DFT results

1. ErSi/Si(100) Schottky junction, with B segregation: r2SCAN specific interface energy γi 1.09 J/m²